Calculated properties

When Ni2Pd3 (I4/mmm) is calculated with PBEsol+DMFT at 600 K with a fixed double counting, the magnetic-ion PDOS normalized to the total DOS at the poorer DMFT gap edge (0 when the gap is absent or determined by a wide band) is 0.00 %.

We ran r²SCAN+DMFT at 600 K with J = 0.3 eV and a fixed double counting on Co2CrAl (Fm-3m) (j: 0.3, double counting: fixed, bands: r2scan, kelvin: 600) and found that its magnetic-ion PDOS normalized to the total DOS at the poorer DMFT gap edge (0 when the gap is absent or determined by a wide band) is 0.00 %.